First-principles data

KAl3SnP4 (P3m1), temperature: 300, mass of: K, mass: 85.5 by Boltzmann equation in PET-MAD, on a structure that the potential relaxed and DFT didn't, with K's mass set to 85.5 => relative coherence contribution to the lattice thermal conductivity at 300 K (BTE, machine-learned potential, mass of one element modified) 1.05 %, MLP-BTE ratio of four-phonon to total scattering for heat-conducting modes at T = 300 K, with the mass of one atomic species altered 10.0 %, mean free path Λ<sub>50</sub> at which the normalized cumulative κ<sub>lat</sub> reaches 0.5 (BTE with an ML potential, one element's mass modified, T = 300 K) 22.2 nm, a-axis phonon thermal conductivity κ<sub>ph</sub> at T = 300 K (Boltzmann transport, machine-learned force field, one element's mass artificially changed) 11.73 W/m·K, κ<sub>ph</sub>,b (300 K, BTE with an ML potential, modified mass for one atomic species) 11.73 W/m·K, κ<sub>lat</sub>,c (300 K, BTE, ML potential, mass substitution on one element) 2.25 W/m·K